orthorhombic Sc3AuSi3 (Pnma, orthorhombic) by DFT-r2SCAN => plasma frequency 1.64 eV, rms Fermi velocity 2.58 ×10⁵ m/s, resistivity times mean free path 49.7 ×10⁻¹⁶ Ω m², lowest plasma frequency 1.63 eV, highest plasma frequency 1.65 eV, resistivity times mean free path along best axis 46.8 ×10⁻¹⁶ Ω m²
orthorhombic LaPtZn2Al (Imm2, orthorhombic) by DFT-r2SCAN => plasma frequency 5.33 eV, rms Fermi velocity 6.08 ×10⁵ m/s, resistivity times mean free path 11.0 ×10⁻¹⁶ Ω m², lowest plasma frequency 4.32 eV, highest plasma frequency 6.33 eV, resistivity times mean free path along best axis 8.01 ×10⁻¹⁶ Ω m²
monoclinic LaIrGa2 (P21/m, monoclinic) by DFT-r2SCAN => plasma frequency 3.34 eV, rms Fermi velocity 3.85 ×10⁵ m/s, resistivity times mean free path 18.8 ×10⁻¹⁶ Ω m², lowest plasma frequency 2.95 eV, highest plasma frequency 3.80 eV, resistivity times mean free path along best axis 15.6 ×10⁻¹⁶ Ω m²
hexagonal Rh2SbTe (P-6m2, hexagonal) by DFT-r2SCAN => plasma frequency 5.20 eV, rms Fermi velocity 6.27 ×10⁵ m/s, resistivity times mean free path 11.7 ×10⁻¹⁶ Ω m², lowest plasma frequency 5.03 eV, highest plasma frequency 5.53 eV, resistivity times mean free path along best axis 10.9 ×10⁻¹⁶ Ω m²